## CuIn2AsTe2 (space group I-4m2), Te 3d5/2 core level
HSE results
core-level binding energy referenced to the VBM: 569.45 eV

## Ag3Sn2Si3P6 (space group #217), silicon 2p3/2 core state
HSE results
core-level binding energy referenced to the VBM: 100.95 eV